With HSE, we obtain for Ga2Al2N3P (P3m1) a cell volume (Z = 1) of 102.0 Å³.

Calculations on CHfN3Ta3 (P3m1, trigonal) with optB88-vdW yield a cell volume of 87.92 Å³ and a number of atoms in the cell of 8.

Calculations on Mo2Re2S5SeTe2 (Pm, monoclinic) with rVV10 yield a cell volume of 247.4 Å³ and a number of formula units Z of 1.

With r2SCAN+rVV10, we obtain for Nb3ReSn4W4 (Amm2, orthorhombic) a cell volume (Z = 2) of 461.1 Å³ and a volume per atom of 19.21 Å³.